Calculated properties

compound & symmetry & functional & calculated onset above band gap [eV] & onset of direct absorption at 10 per μm [eV] & direct absorption at 589 nm [per μm] & efficiency of an ideal solar cell 0.5 μm thick by direct absorption [%] \\
\hline
Tl3Sr2BiO8 & R3m & r2SCAN shifted to the HSE06 gap & 0.09 & 2.98 & 0.00 & 12.7 \\
MgIn$_{2}$S$_{4}$ (magnesium indium sulfide) & P4$_{1}$22 & r2SCAN shifted to the HSE06 gap & 0.22 & 3.38 & 0.00 & 15.2 \\
MnC₆N₂H₄Br₂ & P2₁ & r2SCAN+rVV10 shifted to the HSE06 gap & 0.04 & 4.48 & 0.00 & 6.9 \\
RbCoS$_{2}$O$_{8}$ & C2/m & r2SCAN+U shifted to the HSE06 gap & 0.09 & 2.75 & 0.00 & 10.7 \\
RuRaCl$_{6}$ & C2/c & r2SCAN+rVV10 shifted to the HSE06 gap & 0.06 & 2.92 & 2.5 & 13.8 \\
CuLaSrS$_{3}$ & Cmcm & r2SCAN shifted to the HSE06 gap & 0.49 & 3.85 & 0.00 & 5.7 \\
Ti$_{3}$LiCl$_{8}$ & Cm & r2SCAN+U+rVV10 shifted to the HSE06 gap & 0.24 & 1.06 & 0.17 & 18.0 \\
Zr2RuPtSb2 & I-42d & r2SCAN shifted to the HSE06 gap & 0.48 & 2.31 & 0.34 & 15.4 \\